compound, space group, case, functional, result
orthorhombic YF3(010)/cubic PbS(100) interface, -, -, r2SCAN+rVV10, work of separation 0.31 J/m²; shortest distance across 2.83 Å; interface dipole -0.20 eV
α-zinc metaphosphate, -, p-type transport, r2SCAN + SOC, highest power factor over relaxation time (300 K) 17 ×10¹⁰ W/(m K² s); highest power factor over relaxation time (600 K) 24 ×10¹⁰ W/(m K² s); highest power factor over relaxation time (900 K) 25 ×10¹⁰ W/(m K² s)
YCoSn2, "P-1, No. 2", -, DFT-r2SCAN, "electrons per atom (filled shells, Sn 5p) 2.9; band centre from the Fermi level (filled shells, Sn 5p) -3.06 eV"
C4H12Br4CuN2, "C2/c, No. 15", at 3 GPa, HISS, net moment 0.04 μB/atom